DFT results

At the r²SCAN level, TaW in Pm$\bar{3}$m shows an interband ε2 (3 eV) of 17 and an interband ε2 (5 eV) of 22.
At the r²SCAN level, MgPb$_{2}$SSe$_{2}$ in P$\bar{3}$m1 shows a mean electron effective mass of 0.27 electron masses.
According to HSE06, Sr$_{4}$ScIrSb$_{2}$O$_{12}$ in R$\bar{3}$ has a calculated band gap with spin-orbit coupling of 2.46 eV.
At the r2SCAN+rVV10 level, GeP (germanium monophosphide) in R$\bar{3}$m (at 300 K) shows a median speed (heat carriers along the best direction) of 2.4 km/s and a median lifetime (heat carriers along the best direction) of 49 ps.
According to PET-OMat-S (machine-learned potential), RuPt3Ni4Ge4 in P3m1 (remark: doubtful: it relaxed to a cell whose proportions differ from the given one's by over 8%) has a lowest optical phonon at the zone centre (negative if imaginary) of 37.21 cm⁻¹.
According to HSE06, Ba$_{2}$AuSi in R3m has a formation energy of -0.54 eV per atom.
According to r2SCAN+D4, RbAgGaF$_{5}$ in Pmmm has a volume of 16.3 Å³ per atom.
According to r²SCAN, Pt$_{3}$O$_{4}$ (triplatinum tetroxide) in Pm$\bar{3}$n has a wavelength (dip in reflectance) of 630 nm and a reflectance (dip in reflectance) of 17 %.
At the r²SCAN level, CaCu5-type YCu$_{5}$ shows a superconducting temperature at other mu star (0.10) of 0.00 K and a superconducting temperature at other mu star (0.16) of 0.00 K.
According to r2SCAN+rVV10, Ag$_{2}$MnAlTe$_{4}$ in I$\bar{4}$ (at 300 K) has a cubic forces at classical thermal displacements percent of harmonic of 25, a four phonon percent of heat carrying phonons scattering of 28 and a tunnelling percent of conductivity of 4.
At the rev-vdW-DF2 level, HfTeHBr in R3m shows an elastic constant C13 of 9.64 GPa, an elastic constant C33 of 43.70 GPa, an elastic constant C44 of 9.78 GPa and a Poisson's ratio (Hill average) of 0.251.
At the DD-RSH-CAM level, the V$_{O}$ defect in BaZn$_{2}$O$_{3}$ in Immm (site 4j at 0.5 0 0.21) (remark: further charges may be stable) shows a transition level above valence band (+2/0) of 3.29 eV and a transition level below conduction band (+2/0) of 1.13 eV.
At the MACE-MPA-0 (machine-learned potential) level, Zr2PdAu3Al2 in P3m1 shows an elastic constant C44 of 53.00 GPa, a Poisson's ratio (Hill average) of 0.318, a longitudinal speed of sound in a polycrystal of 4.425 km/s, a transverse speed of sound in a polycrystal of 2.286 km/s and an elastic Debye temperature of 289.0 K.
At the optB86b-vdW level, Ti$_{5}$C$_{2}$N$_{3}$ in P$\bar{6}$m2 shows a volume of 10.1 Å³ per atom.
According to HSE06, LiCoBr3 in Ama2 has a calculated least direct gap of 3.91 eV.
According to GGA-PBEsol, Hg$_{2}$Zn in P$\bar{3}$m1 has a lowest optical phonon at the zone centre (negative if imaginary) of 43.57 cm⁻¹.
According to r²SCAN, YRhPdAu in Pmmm has a field gradient Vzz (Y) of -1.02 ×10²¹ V/m², a field gradient's asymmetry (Y) of 0.21, a field gradient Vzz (Rh) of -6.12 ×10²¹ V/m², a field gradient's asymmetry (Rh) of 0.20, a field gradient Vzz (Pd) of -8.61 ×10²¹ V/m² and a field gradient's asymmetry (Pd) of 0.11.
According to r2SCAN0, Ca$_{2}$SOCl$_{2}$ in C2 has a calculated band gap of 4.50 eV.
At the r²SCAN level, AcSbO2Se in Cmcm shows a mean electron effective mass of 0.53 electron masses.
According to r2SCAN+rVV10 and r2SCAN, Ge$_{2}$Se$_{3}$S in Cm has a strongest Raman line of 248 cm-1, a strongest Raman line percent of area of 40, a strongest Raman line efficiency of 3700 ×10⁻⁹ per cm per sr, a total Raman efficiency of 9200 ×10⁻⁹ per cm per sr and a mean electronic permittivity of 5.40.
At the r2SCAN+rVV10 level, Rb$_{2}$BeGeSe$_{4}$ in Fddd shows a hole mass (along a) of 1.0 m_e, a hole mass (along b) of 1.1 m_e and a hole mass (along c) of 11 m_e.
According to r²SCAN, Ta$_{6}$Nb$_{3}$Au in P2$_{1}$/m has a plasma frequency of 3.19 eV, a rms Fermi velocity of 2.90 ×10⁵ m/s, a resistivity times mean free path of 15.6 ×10⁻¹⁶ Ω m², a lowest plasma frequency of 2.51 eV, a highest plasma frequency of 3.79 eV and a resistivity times mean free path along best axis of 12.3 ×10⁻¹⁶ Ω m².
According to r²SCAN, LiEuTbS$_{3}$ in C2/m has a nearest neighbours (Li–S) of 2.47 Å, a nearest neighbours (Tb–S) of 2.72 Å and a nearest neighbours (Eu–S) of 2.94 Å.
According to r²SCAN, BaGa$_{2}$Sb$_{2}$O$_{7}$ in R32 (remark: signs depend on the cell's orientation) has a second-harmonic coefficient (d11) of -2.93 pm/V.